DFT results

| formula | symmetry | system | functional | remark | result |
|---|---|---|---|---|---|
| a-La40O60 | - | F-for-O substitution (F_O), mean over sites | HSE | this method failed its lab check; a learned potential made the glass; the carrier often lies away from the defect | transition level above valence band (+1/0) 3.94 eV; transition level below conduction band (+1/0) 0.82 eV; transition level above valence band (0/-1) 4.26 eV; transition level below conduction band (0/-1) 0.49 eV; transition level above valence band (+1/-1) 4.10 eV; transition level below conduction band (+1/-1) 0.65 eV |
| ScNbNi2Sn2 | I-42d | (103) surface, no spin | r²SCAN | - | surface energy 2.1 J/m² |
| film of monoclinic HfSe3(10-1) on cubic Rb2SnCl6(110) | - | - | r²SCAN+rVV10 | - | work of separation 0.229 J/m²; shortest distance across 3.07 Å; interface dipole 0.415 eV |
| IrPd3Ga4 | R3 | - | r²SCAN | - | interband ε2 (3 eV) 16; interband ε2 (5 eV) 7.5 |
| orthorhombic Sc2CrTeO8 | Cmmm, #65 | - | r²SCAN shifted to the HSE06 gap | - | calculated onset above band gap 0.23 eV; onset of direct absorption at 10 per μm 3.40 eV; direct absorption at 589 nm 0.00 per μm; efficiency of an ideal solar cell 0.5 μm thick by direct absorption 6.8 % |
| monoclinic Eu2Zn(BO3)2 | C2/m, #12 | - | HSE | - | calculated band gap 2.4 eV |
| ScMg2Ag | F-43m | - | r²SCAN | - | shear modulus 32.9 GPa; Young's modulus 83.7 GPa; Poisson ratio 0.27; density 4.17 g/cm³; hydrostatic bulk modulus 60.8 GPa; universal anisotropy index 2.6 |
| CoPt9Cu2 | P4/mmm | - | r²SCAN | - | states at the Fermi level per eV per atom of its element (Co 3d) 0.52; states at the Fermi level per eV per atom of its element (Pt 5d) 0.79; states at the Fermi level per eV per atom of its element (Cu 3d) 0.25 |
| MnCo2Pt9 | P4/mmm | - | r²SCAN | - | electrons per atom (filled shells, Mn 3d) 5.5; band centre from the Fermi level (filled shells, Mn 3d) -2.89 eV; electrons per atom (filled shells, Co 3d) 7.5; band centre from the Fermi level (filled shells, Co 3d) -2.78 eV; electrons per atom (filled shells, Pt 5d) 9.0; band centre from the Fermi level (filled shells, Pt 5d) -3.57 eV |
| orthorhombic Sc3Ti2Zn3 | Immm, #71 | - | r²SCAN | - | electrons per atom (filled shells, Sc 3d) 2.1; band centre from the Fermi level (filled shells, Sc 3d) -1.50 eV; electrons per atom (filled shells, Ti 3d) 3.0; band centre from the Fermi level (filled shells, Ti 3d) -1.14 eV; electrons per atom (filled shells, Zn 3d) 9.9; band centre from the Fermi level (filled shells, Zn 3d) -7.28 eV |
| amorphous 75ZrO2-25BaO (mol%) | - | - | r²SCAN+rVV10 | a learned potential made the glass; this method failed its lab check; its conductivities tend to be low | Allen-Feldman thermal conductivity (600 K) 0.878 W/(m K) |
| tetragonal MgPb2S2Se | I4/mmm, #139 | at 2 GPa | GGA-PBEsol | - | change in volume -3.216 % |
| 4H-SiC | - | Mn at an interstitial site (Mn_i), in the growth that favours it most | r²SCAN with HSE06 band edges | further charges may be stable | formation energy with Fermi level at valence band top (charge +4) 3.50 eV; formation energy with Fermi level at valence band top (charge +3) 2.84 eV; formation energy with Fermi level at valence band top (charge +2) 2.74 eV; formation energy with Fermi level at valence band top (charge +1) 3.73 eV; formation energy with Fermi level at valence band top (charge 0) 6.22 eV; formation energy with Fermi level at valence band top (charge -1) 8.82 eV |
| Ba2IrPtAl4 | Amm2 | - | r²SCAN | - | electrons per atom (filled shells, Al 3p) 2.4; band centre from the Fermi level (filled shells, Al 3p) -2.96 eV |
| ZnCrP2O7 | P-1 | - | r²SCAN+U | - | electrons per atom (filled shells, Zn 3d) 10; band centre from the valence band top (filled shells, Zn 3d) -6.59 eV; electrons per atom (filled shells, Cr 3d) 4.4; band centre from the valence band top (filled shells, Cr 3d) -1.36 eV; electrons per atom (filled shells, P 3p) 1.0; band centre from the valence band top (filled shells, P 3p) -7.56 eV |
| monoclinic LiTlBaCl4 | P2_1/m, #11 | - | r²SCAN+rVV10 | - | energy above hull 62 meV/atom; cohesive energy 3.83 eV/atom; density 4.21 g/cm³; formation energy with spin-orbit coupling -2.163 eV/atom |
| monoclinic Sr2Ti3O8 | C2/m, #12 | - | r²SCAN shifted to the HSE06 gap | - | refractive index at long wavelengths 2.04; electronic permittivity 4.16; refractive index at 589 nm 2.09; birefringence at long wavelengths 0.121; birefringence at 589 nm 0.137; Abbe number 27 |
| amorphous Al2SiO5 | - | Y on Al's site, mean over sites | HSE | this method missed its lab check; a learned potential made the glass; HSE06 spreads holes too much in silica | vertical level above valence band (charge +1 to 0) 2.66 eV; vertical level below conduction band (charge +1 to 0) 3.07 eV |
| cotunnite-type BaH2 | - | - | r²SCAN | - | static permittivity 10 |
| rhombohedral NaMoCl6 | R-3, #148 | +1% uniaxial strain along [0001] | PBEsol+DMFT | - | largest lasting moment of a d shell in the paramagnet 0.902 μB; largest instantaneous moment of a d shell 1.812 μB; mass enhancement of the quasiparticles 1.749 |
| monoclinic Ba2Zr6O13 | C2/m, #12 | - | r²SCAN | - | field gradient Vzz (Ba) 9.53 ×10²¹ V/m²; field gradient's asymmetry (Ba) 0.60; quadrupole coupling size (Ba) 54.4 MHz; highest NQR line (Ba) 28.7 MHz |
| monolayer Sb2Te3 on VN(100) | - | - | r²SCAN+rVV10 | - | unrelaxed work of separation 0.522 J/m²; spacing 3.07 Å; work function of the contact 3.79 eV; change of vacuum level on adding the sheet 0.404 eV |
| InGa3P2Sb2 | C2 | - | PET-OMAD-S (machine-learned potential) | - | volume 25 Å³ per atom |
| triclinic NbMoCo5Pt | P1, #1 | - | PET-OMat-S (machine-learned potential) | - | bulk modulus 225 GPa |
| monoclinic LaCuTe2 | P2_1/c, #14 | - | r²SCAN+rVV10 shifted to the HSE06 gap | - | calculated onset above band gap 0.77 eV; onset of direct absorption at 10 per μm 1.75 eV; direct absorption at 589 nm 17 per μm; efficiency of an ideal solar cell 0.5 μm thick by direct absorption 7.9 % |
| orthorhombic HfZr5 | Cmmm, #65 | - | r²SCAN | - | interband ε2 (3 eV) 16; interband ε2 (5 eV) 7.4 |
| tetragonal Ir4Zn3Ga | I4/mmm, #139 | - | r²SCAN | - | colour CIELAB (L*) 69; colour CIELAB (a*) -3; colour CIELAB (b*) -6; colour CIELAB (C*) 7 |
| alpha-ZrI2 | P2_1/m, #11 | Te-for-I substitution (Te_I), site 2e at 0.95 0.25 0.65 | r²SCAN+rVV10 with HSE06 band edges | - | unpaired electrons (charge 0) 1; unpaired electrons (charge -1) 0.00 |
| monoclinic SrZn2Sn2 | P2_1/m, #11 | - | r²SCAN | - | states at Fermi level with spin-orbit coupling 0.18 per eV per atom |
| eta-Fe5Si3 | - | - | PBEsol+DMFT at 600 K with a fixed double counting | - | magnetic ions' share of the states at the poorer edge of the gap by DMFT, taken as 0 if there is no gap or a wide band sets it 0.00 %; mean lasting moment of the Fe atoms by DMFT 0.98 μB |
| monoclinic BaMnAlF7 | C2/c, #15 | - | r²SCAN+U | - | hole mass (along b) 39 m_e |
| rhombohedral Sn3TeSe8 | R-3m, #166 | vacant Te site (Va_Te), in the growth that favours it most | r²SCAN+rVV10 with HSE06 band edges | - | formation energy with Fermi level at valence band top (charge +2) 1.25 eV; formation energy with Fermi level at valence band top (charge +1) 1.35 eV; formation energy with Fermi level at valence band top (charge 0) 1.55 eV |